{"formula": "cubic Ba4Sb6O19", "sg": "I23, no. 197", "case": "Cl atom occupying an O lattice site, 2a (0, 0, 0), allowed μi giving the lowest defect ΔHf", "xc": "r²SCAN with HSE06 band edges", "remark": "further charges may be stable", "defect formation energy ΔHD,q (q = +1, EF = EV) [eV]": -1.92}
{"formula": "orthorhombic InGaAlSb3", "sg": "Imm2, no. 44", "case": "vacant In site, at the defect's most favorable μ limit", "xc": "r²SCAN+rVV10 with HSE06 band edges", "remark": "further charges may be stable", "defect formation energy ΔHD,q (q = +1, EF = EV) [eV]": 2.05, "defect formation energy ΔHD,q (q = 0, EF = EV) [eV]": 2.33, "defect formation energy ΔHD,q (q = -1, EF = EV) [eV]": 2.40, "defect formation energy ΔHD,q (q = -2, EF = EV) [eV]": 2.73, "defect formation energy ΔHD,q (q = -3, EF = EV) [eV]": 3.31}
{"formula": "hexagonal La3CuGeSe7", "sg": "P6_3, no. 173", "case": "La antisite on the Cu site, at the defect's most favorable μ limit", "xc": "r²SCAN+rVV10 with HSE06 band edges", "remark": "further charges may be stable", "defect formation energy ΔHD,q (q = +2, EF = EV) [eV]": 0.24, "defect formation energy ΔHD,q (q = 0, EF = EV) [eV]": 4.00}
{"formula": "rhombohedral Ba2Zr7O16", "sg": "R-3, no. 148", "case": "F atom occupying an O lattice site, Wyckoff position 18f (0.01, 0.27, 0.96), at the chemical potential limit most favorable to the defect", "xc": "r²SCAN with HSE06 band edges", "remark": "further charges may be stable", "defect formation energy ΔHD,q (q = +1, EF = EV) [eV]": -3.97}
{"formula": "cubic Ag3NbS4", "sg": "P-43m, no. 215", "case": "N atom occupying a S lattice site, at the defect's most favorable μ limit", "xc": "r²SCAN+rVV10 with HSE06 band edges", "remark": "further charges may be stable", "defect formation energy ΔHD,q (q = +1, EF = EV) [eV]": 3.68, "defect formation energy ΔHD,q (q = -1, EF = EV) [eV]": 4.35}
{"formula": "monoclinic C12H18Br4", "sg": "Cc, no. 9", "case": "Se atom occupying a Br lattice site, 4a position, fractional coordinates 0.29, 0.46, 0.64, equilibrated with the crystal's decomposition phases", "xc": "r²SCAN+rVV10 with HSE06 band edges", "defect formation energy ΔHD,q (q = +1, EF = EV) [eV]": 1.22, "defect formation energy ΔHD,q (q = 0, EF = EV) [eV]": 1.47, "defect formation energy ΔHD,q (q = -1, EF = EV) [eV]": 4.27}
{"formula": "orthorhombic Ca5Al2P6", "sg": "Pbam, no. 55", "case": "Se atom occupying a P lattice site, 4h position, fractional coordinates 0.16, 0.1, 0.5, optimal growth conditions for forming this defect", "xc": "r²SCAN with HSE06 band edges", "defect formation energy ΔHD,q (q = +1, EF = EV) [eV]": 0.43, "defect formation energy ΔHD,q (q = -1, EF = EV) [eV]": 2.12}
{"formula": "rhombohedral Mg4HgS5", "sg": "R3m, no. 160", "case": "Hg antisite on the S site, 3a (0, 0, 0.95), allowed μi giving the lowest defect ΔHf", "xc": "r²SCAN with HSE06 band edges", "remark": "further charges may be stable", "defect formation energy ΔHD,q (q = +2, EF = EV) [eV]": -0.47, "defect formation energy ΔHD,q (q = +1, EF = EV) [eV]": 0.89, "defect formation energy ΔHD,q (q = 0, EF = EV) [eV]": 1.81, "defect formation energy ΔHD,q (q = -1, EF = EV) [eV]": 4.09, "defect formation energy ΔHD,q (q = -2, EF = EV) [eV]": 6.23, "defect formation energy ΔHD,q (q = -3, EF = EV) [eV]": 9.40}
{"formula": "orthorhombic Lu2WO6", "sg": "P2_12_12_1, no. 19", "case": "Mg atom occupying a Lu lattice site, 4a (0.01, 0.1, 0.47), allowed μi giving the lowest defect ΔHf", "xc": "r²SCAN with HSE06 band edges", "defect formation energy ΔHD,q (q = +1, EF = EV) [eV]": 1.23, "defect formation energy ΔHD,q (q = 0, EF = EV) [eV]": 2.10, "defect formation energy ΔHD,q (q = -1, EF = EV) [eV]": 3.21}
{"formula": "Hg3CdS4", "sg": "I-42m", "case": "Cd on Hg's site, site 4d at 0 0.5 0.25, in the growth that favours it most", "xc": "r²SCAN+rVV10 with HSE06 band edges", "defect formation energy ΔHD,q (q = +2, EF = EV) [eV]": 0.37, "defect formation energy ΔHD,q (q = 0, EF = EV) [eV]": -0.07}
{"formula": "trigonal BiGeTe3", "sg": "P-31m, no. 162", "case": "vacant Ge site, at the defect's most favorable μ limit", "xc": "r²SCAN+rVV10 with HSE06 band edges", "defect formation energy ΔHD,q (q = -4, EF = EV) [eV]": 2.86}
{"formula": "olivine-type Mg2GeS4", "case": "Ge antisite on the Mg site, 4a (0, 0, 0), allowed μi giving the lowest defect ΔHf", "xc": "r²SCAN with HSE06 band edges", "remark": "further charges may be stable", "defect formation energy ΔHD,q (q = +2, EF = EV) [eV]": -1.76, "defect formation energy ΔHD,q (q = +1, EF = EV) [eV]": -0.76, "defect formation energy ΔHD,q (q = 0, EF = EV) [eV]": 0.61}
{"formula": "tetragonal AgCuCdSnSe4", "sg": "I-4, no. 82", "case": "Al atom occupying a Sn lattice site, at the defect's most favorable μ limit", "xc": "r²SCAN+rVV10 with HSE06 band edges", "defect formation energy ΔHD,q (q = 0, EF = EV) [eV]": 0.73, "defect formation energy ΔHD,q (q = -1, EF = EV) [eV]": 0.76}
{"formula": "monoclinic Zn3O(SO4)2", "sg": "P2_1/m, no. 11", "case": "N atom occupying an O lattice site, 2e position (0.13, 0.25, 0.01), grown under conditions most conducive to this defect", "xc": "r²SCAN with HSE06 band edges", "defect formation energy ΔHD,q (q = 0, EF = EV) [eV]": 4.04, "defect formation energy ΔHD,q (q = -1, EF = EV) [eV]": 5.99}
{"formula": "rhombohedral SnGeTe2", "sg": "R3m, no. 160", "case": "Te self-interstitial, at the defect's most favorable μ limit", "xc": "r²SCAN+rVV10 with HSE06 band edges", "remark": "further charges may be stable", "defect formation energy ΔHD,q (q = 0, EF = EV) [eV]": 1.43, "defect formation energy ΔHD,q (q = -1, EF = EV) [eV]": 1.44, "defect formation energy ΔHD,q (q = -2, EF = EV) [eV]": 1.47}
{"formula": "trigonal Zn2TeSe", "sg": "P3m1, no. 156", "case": "F atom occupying a Te lattice site, at the defect's most favorable μ limit", "xc": "r²SCAN+rVV10 with HSE06 band edges", "defect formation energy ΔHD,q (q = +1, EF = EV) [eV]": 0.36, "defect formation energy ΔHD,q (q = -1, EF = EV) [eV]": 2.73, "defect formation energy ΔHD,q (q = -2, EF = EV) [eV]": 5.09}